Simulation summary

vdW-DF2 predicts that C15 TaCo2 has a volume of the unit cell (24 atoms) of 323.0 Å³.
r2SCAN+rVV10 gives cubic KSr3SiCl3 (Pm-3m, #221) a volume of the unit cell of 239.7 Å³, a number of atoms in the cell of 8 and a volume per atom of 29.96 Å³.
vdW-DF-cx predicts that trigonal ordered Cd0.5Zn0.5S (P3m1, #156) has a volume of the unit cell of 90.04 Å³ and a number of atoms in the cell of 4.
GGA-PBEsol gives scheelite-type NaO4I (I41/a) a volume of the unit cell of 334.3 Å³ and a number of atoms in the cell of 24.